DFT results

* monoclinic Cu2Al2Te3S [C2]: r2SCAN meta-GGA maximum thickness-mode coupling k_t² for longitudinal bulk acoustic waves 0.1 %, piezoelectric charge coefficient d33 along the direction of its maximum 1.3 pC/N, largest e33 over all crystal orientations 0.11 C/m², largest transverse piezoelectric stress coefficient e31,f of a film clamped in plane 0.05 C/m², g33,max 15.1 mV m/N, highest thin-film figure of merit for energy harvesting (e31,f²/ε) 0.0 GPa
* tetragonal magnesium manganese telluride Mg4MnTe5 [I-4]: r2SCAN+rVV10, with HSE06's ε∞ maximum thickness-mode coupling k_t² for longitudinal bulk acoustic waves 0.5 %, g33,max 62.9 mV m/N, highest thin-film figure of merit for energy harvesting (e31,f²/ε) 0.3 GPa, largest squared coupling factor of the thickness-shear mode 1.4 %